{"compound": "rhombohedral Si₇Ge₂Sn₅", "space_group": "No. 160", "method": "HSE06", "calculated smallest direct gap [eV]": 0.393}
{"compound": "BaAlSiN3", "space_group": "P21", "method": "GW (G0W0 from HSE06)", "calculated smallest direct gap [eV]": 4.748}
{"compound": "monoclinic copper aluminum gallium oxide (Cu₃AlGa₂O₆)", "space_group": "No. 12", "method": "HSE06", "calculated smallest direct gap [eV]": 2.808}
{"compound": "Rb2Ag2ZrSe4", "space_group": "C222", "system": "at 2 GPa", "method": "r2SCAN", "calculated smallest direct gap [eV]": 2.293}